First-principles data

Compound; Space group; Method; Remark; Result
2-manganese tetraphosphide; -; MACE-MPA-0+D3(BJ) (machine-learned potential); -; "conventional cell volume (Z = 2) 138.3 Å³; volume per atom 13.83 Å³"
DyCo2Ge2; I4/mmm; PBEsol; -; "volume of the conventional unit cell (Z = 2) 152.6 Å³; volume per atom 15.26 Å³"
Al1 Mg2 Y3; P4/mmm, #123; SevenNet-l3i5 (machine-learned potential); -; "cell volume (6 atoms) 156.7 Å³; volume per atom 26.12 Å³"
In1 Pd2 U2; P4/mbm, #127; PBEsol; -; cell volume (Z = 2) 210.0 Å³
CmTaO4; P2/c, #13; r2SCAN; -; "unit cell volume (12 atoms) 157.1 Å³; volume per atom 13.09 Å³"
Bi1 Sn1 Ti4; C2/m, #12; r2SCAN; -; "unit-cell volume 225.6 Å³; number of formula units Z 2"
Ca1 Pt1; P63/mmc, #194; r2SCAN; -; conventional cell volume (Z = 2) 96.28 Å³
cobalt chloride; I-42d, #122; r2SCAN+rVV10; -; "unit cell volume (12 atoms) 283.3 Å³; volume per atom 23.61 Å³"
F1 Hf5 O29 Y1 Zr10; P1, #1; r2SCAN; -; unit cell volume (Z = 1) 564.9 Å³
TaMnGe; P-62m; r2SCAN; -; unit cell volume (Z = 3) 134.8 Å³
Ni3 P4 Pd1 Zr3; Pm, #6; SevenNet-l3i5 (machine-learned potential); -; "unit cell volume 169.3 Å³; number of atoms in the cell 11"
Sr2PtZn2; C2/m; r2SCAN; -; cell volume V (20 atoms) 517.2 Å³
rhombohedral lanthanum ferrite; -; PBEsol; doubtful; cell volume (hexagonal axes, 30 atoms) 334.6 Å³
F2 K1 Na1; P4/mmm, #123; PBEsol; -; "unit-cell volume 64.18 Å³; number of formula units Z 1"
Ba3 Cl2 N4 Sr1; P1, #1; r2SCAN; -; volume of the unit cell (10 atoms) 226.9 Å³
VOF2; Imm2; r2SCAN+D3(BJ); -; unit cell volume (Z = 2) 93.61 Å³